DFT results

hafnium indium carbide MAX phase | optB86b-vdW | cell volume V (8 atoms): 139.8 Å³
copper cobalt selenide (Cu₃Co₆Se₈) in P4̄m2 | DFT (r2SCAN) | cell volume V (17 atoms): 334.9 Å³
magnesium manganese mercury telluride (MgMn₃Hg₂Te₆) in C2 | DFT (r2SCAN) | cell volume V: 802.5 Å³ | number of formula units Z: 2
lead zirconium oxide (PbZrO₃) in P4mm | DFT-LDA | cell volume V: 70.08 Å³ | number of formula units Z: 1 | volume per atom: 14.02 Å³
Hf2Zr3O10 in R-3m | SevenNet-l3i5 (machine-learned potential) | cell volume V (hexagonal axes): 503.4 Å³ | number of formula units Z: 3
zinc lanthanum nickel arsenide (ZnLaNi₂As₂) in P3̄m1 | BLYP | cell volume V: 109.9 Å³ | number of atoms in the cell: 6
Sc₃Si₂Cl in P3̄m1 | PET-OMAD-S (machine-learned potential) | cell volume V (6 atoms): 118.0 Å³ | volume per atom: 19.67 Å³
LaTlSeTe in P6̄m2 | hybrid DFT (HSE06) | cell volume V (8 atoms): 281.8 Å³
magnesium mercury cadmium sulfide (MgHgCd₃S₅) in R3m | PET-OMat-S (machine-learned potential) | cell volume V (hexagonal axes): 770.7 Å³ | number of atoms in the cell: 30 | volume per atom: 25.69 Å³
sodium strontium selenide (Na₂SrSe₂) in P3̄m1 | hybrid DFT (HSE06) | cell volume V (5 atoms): 139.2 Å³
manganese tungsten nitride (Mn₃WN₄) in Pmn2₁ | DFT (r2SCAN) | cell volume V (Z = 2): 202.7 Å³
platinum titanium telluride (PtTi₂Te₆) in P3̄1m | r2SCAN+rVV10 | cell volume V (9 atoms): 253.3 Å³
GaAl₂BP₄ in P3m1 | DFT-LDA | cell volume V (Z = 1): 143.0 Å³
arsenic(III) oxide (As₄O₆) in I4̄3m | r2SCAN+rVV10 | cell volume V: 381.0 Å³ | number of atoms in the cell: 20
Ti₄OsCu intermetallic in Cmmm | HSE06+D3 | cell volume V: 171.8 Å³ | number of formula units Z: 2 | volume per atom: 14.32 Å³
Hf2TiTe6 in P-3m1 | r2SCAN+D3(BJ)-ATM | cell volume V: 268.1 Å³ | number of atoms in the cell: 9
calcium aluminum arsenide (Ca₃AlAs₃) in Pnma | r2SCAN+rVV10 | cell volume V: 679.8 Å³ | number of formula units Z: 4
RuCo₂Ni₂Al₅ intermetallic in R3m | DFT (PBEsol) | cell volume V (hexagonal axes): 356.6 Å³ | number of formula units Z: 3 | volume per atom: 11.89 Å³
Sr₂La₂Ag₂SeS₅ in Cm | DFT (PBEsol) | cell volume V: 589.7 Å³ | number of formula units Z: 2
Ta₈Hg intermetallic in I4/mmm | DFT (r2SCAN) | cell volume V: 328.1 Å³ | number of formula units Z: 2 | volume per atom: 18.23 Å³
lithium copper germanide (LiCu₂Ge) in Fm3̄m | AM05 | cell volume V (16 atoms): 195.8 Å³
Cu₃Zn₂ intermetallic in Immm | PET-OMat-S (machine-learned potential) | cell volume V: 127.0 Å³ | number of formula units Z: 2
ordered InAs₀.₅P₀.₅ in P3m1 | r2SCAN+rVV10 | cell volume V (4 atoms): 107.1 Å³
iron thiogallate (FeGa₂S₄) in P4̄2m | DFT (PBEsol) (remark: not the ground state) | cell volume V: 140.9 Å³ | number of atoms in the cell: 7